Formula & Space group & Theory & Result \\
\hline
Cu$_{5}$(SeO$_{3}$)$_{4}$Cl$_{2}$ & P2$_{1}$/c & r2SCAN+U & antiferromagnetic ordering temperature 43 K; T$_{MFA}$ 84 K; Weiss temperature -44 K; magnon band width 59 meV; fastest spin-wave speed 11 km s⁻¹; slowest magnon speed 3.8 km s⁻¹ \\
Li$_{3}$CrH$_{2}$O$_{2}$ & Cmmm & r²SCAN & antiferromagnetic ordering temperature 67 K; T$_{MFA}$ 230 K; Weiss temperature -234 K; magnon band width 39 meV; fastest spin-wave speed 16 km s⁻¹; slowest magnon speed 3.8 km s⁻¹ \\
Rb$_{3}$V$_{2}$F$_{7}$ & I4/mmm & r2SCAN+U & antiferromagnetic ordering temperature 55 K; T$_{MFA}$ 104 K; Weiss temperature -104 K; magnon band width 18 meV; fastest spin-wave speed 7.2 km s⁻¹ \\
FrGdSe$_{4}$ & P4/nbm & r2SCAN+rVV10 & antiferromagnetic ordering temperature 2.2 K; T$_{MFA}$ 8.5 K; Weiss temperature -16 K; magnon band width 0.59 meV; fastest spin-wave speed 0.24 km s⁻¹ \\